First-principles data

Formula	Symmetry	Method	Density [g/cm³]	Cohesive energy [eV/atom]	States at Fermi level [per eV per atom]
LuIr₃Sn₂	Imma	DFT (r2SCAN)	13.94	5.69	0.187